According to HSE, a Ga–F defect pair (GaAl–FO) in theta-Al2O3 has a binding energy (positive if they attract) (Fermi level at the valence band's top) of -0.03 eV, a binding energy (positive if they attract) (Fermi level at mid-gap) of -0.03 eV, a binding energy (positive if they attract) (Fermi level at the conduction band's bottom) of 1.75 eV and a binding energy (positive if they attract) (between neutral defects) of 0.88 eV.
At the r²SCAN level, a neutral missing O atom (VO) (next to 1 Ca, 1 Mn and 1 W) in double perovskite Ca2MnWO6 (40-atom cell) (remark: not the ground state; doubtful) shows a net spin moment of the cell of 18 μB.
According to r²SCAN, LiYW2O8 (space group P2/c) has a shear modulus of 37.8 GPa, a Young's modulus of 99.8 GPa, a Poisson ratio of 0.32, a density of 6.73 g/cm³, a hydrostatic bulk modulus of 82.6 GPa and a universal anisotropy index of 2.4. When it is measured, the density is 6.73 g/cm³ (wolframite type, single crystal).
At the r²SCAN level, RhZn2Ga (space group P63/mmc) shows a width of hyperbolic range of 0.00 eV and a mean interband ε2 from 800 to 2500 nm of 24.
According to HSE06 with spin–orbit coupling, Al0.5Ga0.5As0.3125Sb0.6875/In0.6875Ga0.3125P0.875Sb0.125 on InP(110) has an electron barrier from the first layer into the second of -0.609 eV, a hole barrier from the first layer into the second of 0.524 eV, a theoretical first layer's gap of 1.114 eV and a theoretical second layer's gap of 1.029 eV.
According to r2SCAN+rVV10, Pt(111) bonded to SnO2(100) (rutile structure) (remark: this method failed a lab check: a work of adhesion's change between two substrates) has a work of separation of 1.39 J/m², a work of adhesion (at most twice the metal's surface energy) of 1.39 J/m² and a contact angle of 110 degrees.
At the r2SCAN+rVV10 with HSE06 band edges level, the O self-interstitial (O_i) in K3OI (space group No. 221) (remark: further charges may be stable) shows a transition level above valence band (0/-1) of 1.84 eV, a transition level below conduction band (0/-1) of 0.53 eV, a transition level above valence band (-1/-2) of 2.11 eV and a transition level below conduction band (-1/-2) of 0.26 eV.
At the r²SCAN level, Ta4FeAl (space group No. 124) shows a shear modulus of 106 GPa, a Young's modulus of 268 GPa, a Poisson ratio of 0.27, a density of 13.5 g/cm³, a hydrostatic bulk modulus of 193 GPa and a universal anisotropy index of 0.09.
According to r²SCAN, YNiSi3 (space group No. 65) has a states at the Fermi level per eV per atom of its element (Y 4d) of 0.44, a states at the Fermi level per eV per atom of its element (Ni 3d) of 0.23 and a states at the Fermi level per eV per atom of its element (Si 3p) of 0.14.
At the r²SCAN level, a TaAl3/InAlP2(110) Schottky contact shows an interface energy of 1.21 J/m².
According to r²SCAN, ThHfN2 (space group No. 166) has a bulk modulus of 217 GPa.
According to r2SCAN+U, ErCu3O2(SeO3)2Cl (space group Pmmn) has a field gradient Vzz (Se) of -35.6 ×10²¹ V/m², a field gradient's asymmetry (Se) of 0.02, a field gradient Vzz (Cl) of -5.19 ×10²¹ V/m², a field gradient's asymmetry (Cl) of 0.07, a quadrupole coupling size (Cl) of 10.2 MHz and a highest NQR line (Cl) of 5.13 MHz.